Simulation summary

ClCuHgS in #10 / PET-MAD, harmonic, on a structure that the potential relaxed and DFT didn't / ratio of the lowest phonon gap's upper edge to its lower (1 if there is no gap) by a learned potential 1.06 / zero-point energy by a learned potential 27.4 meV per atom / vibrational entropy at 298 K by a learned potential 167.6 J/(mol K)
Hg$_{4}$K$_{2}$Pb$_{2}$S$_{7}$ in #113, element: K / a learned potential, harmonic, on a structure that the potential relaxed and DFT didn't / ratio of the lowest phonon gap's upper edge to its lower (1 if there is no gap) by a learned potential 1 / zero-point energy by a learned potential 24.7 meV per atom / vibrational entropy at 298 K by a learned potential 662 J/(mol K) / mean frequency of K's vibrations by a learned potential 102 cm⁻¹ / root-mean-square displacement of K along one axis at 298 K by a learned potential 0.179 Å
Cu$_{2}$NaO$_{4}$Rb in #65 / a learned potential, harmonic, on a structure that the potential relaxed and DFT didn't / ratio of the lowest phonon gap's upper edge to its lower (1 if there is no gap) by a learned potential 1.34 / zero-point energy by a learned potential 60.9 meV per atom / vibrational entropy at 298 K by a learned potential 198.4 J/(mol K)
Ca2SiO4 in P212121 / a learned potential, harmonic, on a structure that the potential relaxed and DFT didn't / ratio of the lowest phonon gap's upper edge to its lower (1 if there is no gap) by a learned potential 1.04 / zero-point energy by a learned potential 76.3 meV per atom / vibrational entropy at 298 K by a learned potential 132.3 J/(mol K); vs expt.: Ca2SiO4 (phase not stated): standard entropy = 120.5 J/(mol K) (298 K)